Simulation summary

| Formula | Symmetry | Functional | Cell volume [Å³] | Number of atoms in the cell |
|---|---|---|---|---|
| W3S5Se | P3m1 | r2SCAN+D3(BJ) | 165.2 | 9 |